First-principles data

1. Zr3TiN4 [R-3m], (01-18) surface, ending in Zr3TiN4 over Zr3TiN4: r2SCAN meta-GGA change in distance of the outermost Zr atoms from the slab midplane on relaxation -0.08 Å, change in distance of the outermost Ti atoms from the slab midplane on relaxation -0.25 Å
2. Li2RhAl [F-43m], (110) surface, ending in Li2RhAl over Li2RhAl: r2SCAN meta-GGA change in distance of the outermost Rh atoms from the slab midplane on relaxation -0.24 Å, change in distance of the outermost Al atoms from the slab midplane on relaxation -0.15 Å
3. L12 ScPd3 (110) surface [Pm-3m], terminated by half a layer of Pd, with ScPd beneath: r2SCAN meta-GGA change in distance of the outermost Pd atoms from the slab midplane on relaxation -0.14 Å
4. cubic Mn2FeGe (110) surface [F-43m], Mn2FeGe-terminated, with Mn2FeGe beneath: r2SCAN meta-GGA change in distance of the outermost Mn atoms from the slab midplane on relaxation 0.07 Å, change in distance of the outermost Fe atoms from the slab midplane on relaxation 0.07 Å, change in distance of the outermost Ge atoms from the slab midplane on relaxation 0.09 Å